DFT results

At the DFT (r2SCAN) level, AuNa2AsS4 [Pmn21] shows a unit cell volume of 373.4 Å³ and a number of formula units Z of 2.
According to DFT (r2SCAN), Ti2Cu5In [P4/mmm] has a unit cell volume of 109.8 Å³ and a number of atoms in the cell of 8.
At the DFT (r2SCAN) level, Cs2Au [Cmcm] shows a unit cell volume (12 atoms) of 724.4 Å³.
At the DFT (r2SCAN) level, TiCrAs [P-62m] shows a unit cell volume (9 atoms) of 134.4 Å³.